First-principles data

Crystal	Symmetry	Method	Bulk elastic modulus [GPa]
SrPbF4	P4/mmm	PET-OMAD-S (machine-learned potential)	74
Rb2UO4	I4/mmm	r²SCAN+rVV10	65
ordered Mo0.75W0.25	Fm-3m	DFT-PBEsol	292
LiAg2Ge	Fm-3m	DFT-PBEsol	81